AlBP2 (space group P3m1)
functional: PBEsol
unit cell volume: 63.14 Å³
number of formula units Z: 1
volume per atom: 15.79 Å³

CsK2H3 (space group Immm)
functional: r2SCAN+rVV10
unit-cell volume (Z = 2): 312.6 Å³

InAl3P4 (space group Cm)
functional: r2SCAN
unit cell volume: 347.6 Å³
number of formula units Z: 2
volume per atom: 21.72 Å³

Cu3PS4 (space group P-43m)
functional: r2SCAN
volume of the unit cell (Z = 1): 137.0 Å³

Cr3NiP4 (space group Cc)
functional: PBEsol
volume of the unit cell (Z = 4): 378.3 Å³

Cu3SiO4 (space group Cccm)
functional: r2SCAN+U
cell volume (32 atoms): 402.6 Å³
volume per atom: 12.58 Å³

Na2CO3 (space group C2/m)
functional: r2SCAN
cell volume: 267.8 Å³
number of atoms in the cell: 24
volume per atom: 11.16 Å³

Ti (space group Fm-3m)
functional: LDA
unit cell volume: 64.18 Å³
number of atoms in the cell: 4
volume per atom: 16.05 Å³

ordered HfS1.25Se0.75 (space group Cm)
functional: MACE-MPA-0 (machine-learned potential)
volume of the unit cell (24 atoms): 588.9 Å³

lithium magnesium borate (space group C2/c)
functional: r2SCAN
conventional cell volume (48 atoms): 451.2 Å³

ordered In0.5Ga0.5P (space group P3m1)
functional: GFN1-xTB (tight binding)
unit cell volume (8 atoms): 193.1 Å³
volume per atom: 24.14 Å³

Cs2AuI3Br2 (space group P-1)
functional: r2SCAN
cell volume (Z = 1): 358.2 Å³

SrMg2 (space group I4/mmm)
functional: PET-OMAD-S (machine-learned potential)
unit cell volume: 184.5 Å³
number of atoms in the cell: 6
volume per atom: 30.75 Å³

CsMg2Cd2As3 (space group Pmmm)
functional: WC
conventional cell volume: 212.5 Å³
number of formula units Z: 1

Pt2BP7F24 (space group R3m)
functional: HSE06+D3
unit cell volume (hexagonal axes, 204 atoms): 3388 Å³
volume per atom: 16.61 Å³

YbPdF6 (space group R-3)
functional: r2SCAN
volume of the conventional unit cell (hexagonal axes): 354.2 Å³
number of atoms in the cell: 24